First-principles data

Crystal; Theory; Remark; Result
F-43m CuBr(110) on P-4m2 Si3Ge(112) [diamond structure (110)]; r²SCAN+rVV10; -; "work of separation 1.25 J/m^2; shortest interatomic distance across the interface 2.20 Å; potential energy step across the interfacial dipole layer -0.28 eV"
R-3c Cr2O3(01-12)/Pnma YScO3(110) junction; r²SCAN+rVV10; -; "work of separation 2.31 J/m^2; shortest interatomic distance across the interface 1.87 Å; dipole potential step across the interface -0.0514 eV"
I-42d AgAlSe2(110)/F-43m AlAs(110) junction; r²SCAN+rVV10; -; "work of separation 0.69 J/m^2; shortest interatomic distance across the interface 2.39 Å; potential energy step across the interfacial dipole layer 0.10 eV"
R-3m CaGa2As2(10-14) on P4mm PbTiO3(100); r²SCAN+rVV10; -; "work of separation 1.15 J/m^2; shortest interatomic distance across the interface 2.11 Å; dipole potential step across the interface 0.24 eV"
TiN(001) coating on La2SiO5(−101) (X1 oxyorthosilicate type); r²SCAN+rVV10; this method failed a lab check: a work of adhesion's change between two substrates; "work of separation 1.09 J/m^2; metal–substrate work of adhesion Wa (not exceeding 2σ_metal) 1.09 J/m^2; wetting angle θ 113 degrees"
C2/m Ni3Sn4(100)/P4/mbm Ta3B2(100) junction; r²SCAN+rVV10; -; "work of separation 3.82 J/m^2; shortest interatomic distance across the interface 1.97 Å; work function difference (film minus the substrate) 0.946 eV"
P-6m2 MoP(10-11) on I4/mmm Sm2O2Te(101); r²SCAN+rVV10; this method failed a lab check: work of separation; work of separation 1.26 J/m^2
P-3m1 BaMg2Bi2(0001)/C2/m In2Ge2O7(010) junction; r²SCAN+rVV10; -; "work of separation 1.98 J/m^2; shortest interatomic distance across the interface 1.89 Å"
P-4m2 InGaAs2(100) [zincblende (110)]/F-43m VFeSb(110) junction; r²SCAN+rVV10; -; "work of separation 2.40 J/m^2; shortest interatomic distance across the interface 2.30 Å; dipole potential step across the interface -0.01 eV"
R-3m Ba3P2O8(0001)/P42/mnm SnO2(101) junction; r²SCAN+rVV10; -; "work of separation 0.48 J/m^2; shortest interatomic distance across the interface 2.91 Å; dipole potential step across the interface -1.24 eV"
C2/c Ta2O5(100)/Fm-3m HfO2(110) junction; r²SCAN+rVV10; -; "work of separation 2.00 J/m^2; shortest interatomic distance across the interface 1.99 Å; dipole potential step across the interface 2.04 eV"
Pmc21 AlGaN2(100) [wurtzite (11-20)]/Pm-3m LaAlO3(100) junction; r²SCAN+rVV10; -; "work of separation 3.11 J/m^2; shortest interatomic distance across the interface 1.84 Å; dipole potential step across the interface 1.48 eV"